Computed values

Calculations on Gd₄CoAt₅ (P1̄, No. 2) with r2SCAN+rVV10 yield a formation energy per atom of -1.01 eV per atom.
Calculations on CeU4O10 (R-3m) with r2SCAN+U yield a formation energy per atom of -3.71 eV per atom.
Calculations on Ba₂Y₂O₅ (P4/mmm, No. 123) with r²SCAN yield a formation energy per atom of -3.30 eV per atom.
Calculations on TaNb₃Se₆ (P6₃22, No. 182) with r²SCAN yield a formation energy per atom of -0.96 eV per atom.